At the r2SCAN level, hexagonal SrCuAs (space group P6_3/mmc, #194) shows a DOS-weighted average phonon frequency ωav of 133 1/cm, a Debye temperature ΘD based on the mean phonon frequency ⟨ω⟩ of 256 K, a largest phonon DOS gap of 0 1/cm, a zero-point vibrational energy (ZPVE) of 24.8 meV atom⁻¹ and a constant-volume specific heat capacity at 298 K of 0.319 J/g·K.
According to r2SCAN, hexagonal Ti4AlC2Se (space group P-6m2, #187) (cell parameters taken from Ti4GaC2Se) has an electrical resistivity at 300 K of 17 μΩ cm.
According to r2SCAN+rVV10, triclinic C24H20N2O10 (space group P1, #1) has a cell volume per atom of 9 Å^3/atom.
According to optB88-vdW, rhombohedral LaPd2Si (space group R-3m, #166) (remark: without LO-TO splitting) has a highest optical phonon frequency at Γ of 281 1/cm.
According to r2SCAN, rhombohedral LaNi2Ir (space group R-3m, #166) has a DOS(EF) (with SOC) of 0.44 per eV per atom and an atomization energy per atom with SOC of 5.26 eV per atom.
According to r2SCAN, orthorhombic La6In5Sn (space group Cmmm, #65) has a shear modulus μ of 14.0 GPa, a Young's modulus of 38.4 GPa, a lateral contraction ratio ν of 0.37, a ρ of 6.83 g/cc, a bulk modulus −V(∂P/∂V) of 50.9 GPa and an elastic anisotropy (universal index) of 9.8.
According to r2SCAN, monoclinic K4Pb9 (space group P2_1/m, #11) has a conduction-band effective mass of 0.86 m_e.
According to HSE06, ZnHfO3 (space group R-3c) has a magnetic moment of 0.0 μ_B/atom.
At the HSE06 level, tetragonal In8Ga3AlAs12 (space group I-4, #82) shows a formation enthalpy of -0.4 eV per atom.
At the HSE06 level, the (001) orthorhombic Ta5NbW6 surface (space group Immm, #71) (13.6 Å thick film) (remark: doubtful: the k-mesh, or the interpolation on it, may be too coarse) shows an E_vac − EF of 4.9 eV.
According to r2SCAN, triclinic YMoON2 (space group P1, #1) has a formation enthalpy of -1.7 eV per atom.
According to r2SCAN, trigonal CaSc3Cu8 (space group P3m1, #156) has a mean Bader basin volume V_Bader of Ca of 12.6 Å^3, a mean Bader basin volume V_Bader of Sc of 12.0 Å^3 and a mean Bader basin volume V_Bader of Cu of 16.8 Å^3.
According to r2SCAN+rVV10 with HSE06 band edges, F on O's site in C9H5CrNO4 (space group P21/c) (site 4e at 0.45 0.62 0.05, in equilibrium with the phases into which the crystal would decompose) (remark: further charges may be stable) has a formation energy (charge 0, Fermi level at VBM) of 1.62 eV and a formation energy (charge -1, Fermi level at VBM) of 3.51 eV.
According to r2SCAN, monoclinic Na2ZnPt2O6 (space group C2/m, #12) (600 K) has a percentage ratio of third-order to harmonic forces under classical thermal sampling of 20, a percentage contribution of four-phonon processes to the scattering of heat-carrying phonons of 15 and a 100 × κC/(κP + κC) of 11.
Measurements on RbAlSiO4 (Pna21) find a refractive index of 1.53 (at 589 nm, in the basal plane) and a refractive index of 1.526 (at 589 nm, along c). According to r2SCAN, orthorhombic RbAlSiO4 (space group Pna2_1, #33) has a refractive index na (E ∥ a) of 1.543, a n (E ∥ b) of 1.543 and a refractive index for polarisation parallel to the c-axis of 1.548.
At the r2SCAN level, tetragonal Ti2Cu3 (space group I4/mmm, #139) shows an EFG Vzz (Ti) of 1.28 ×10²¹ V/m², an electric field gradient asymmetry η at the titanium nucleus of 0.00, a Ti quadrupolar coupling magnitude of 7.64 MHz and a highest NQR transition frequency for Ti of 1.64 MHz.
Measurements on CdGeAs2 (I-42d) find a density of 5.6 g/cm³ (crystalline state). According to r2SCAN+rVV10, chalcopyrite CdGeAs2 (space group I-42d, #122) has a ΔE_hull of 0.0 meV atom⁻¹, an E_coh of 3.01 eV per atom and a ρ of 5.58 g/cc.
At the r2SCAN with spin–orbit coupling level, mobile electrons in monoclinic Sr3CaSn4O12 (space group Pm, #6) shows a Seebeck coefficient at 900 K and a carrier concentration of 1e+18 cm⁻³ of -513 μV K⁻¹, a Seebeck coefficient at 900 K and a carrier concentration of 1e+19 cm⁻³ of -317 μV K⁻¹ and a Seebeck coefficient at 900 K and a carrier concentration of 1e+20 cm⁻³ of -139 μV K⁻¹.
According to r2SCAN, ZrIrIn (space group P-62m) has an electron occupation of the 4d subshell per zirconium atom of 3.0, a centroid of the occupied Zr 4d PDOS (EF = 0) of -2.42 eV, an electron occupation of the 5d subshell per iridium atom of 8.0, a centroid of the occupied Ir 5d PDOS (EF = 0) of -2.79 eV, an electron occupation of the 5s subshell per indium atom of 1.1 and a centroid of the occupied In 5s PDOS (EF = 0) of -6.44 eV.
At the r2SCAN level, an YIr/4H-SiC(0001) Schottky contact shows an interfacial energy σ of 1.38 J/m2.
At the r2SCAN level, tetragonal HgCd4Ga2Se8 (space group I-4m2, #119) shows an ε∞ (r2SCAN) of 7.06.
At the r2SCAN level, tetragonal Ti6Al2N (space group I4/mmm, #139) shows an interband ε2 at 3 eV of 12 and an interband ε2 at 5 eV of 6.2.
At the r2SCAN+rVV10 level, Rh(111) on LiGaO2(010) (β-NaFeO2 structure) (remark: this method failed a lab check: a work of adhesion's change between two substrates) shows a work of separation (WoS) of 1.59 J/m2, a work of adhesion (capped at twice the metal surface energy) of 1.59 J/m2 and a contact angle of 114 degrees.
At the HSE06 level, N on O's site in Hf7ZrO16 (space group P1) (site 1a at 0.68 0.43 0.3) (remark: further charges may be stable) shows a (-/3+) level relative to the valence band maximum of 1.72 eV and a (-/3+) level's depth below the conduction band minimum of 4.18 eV.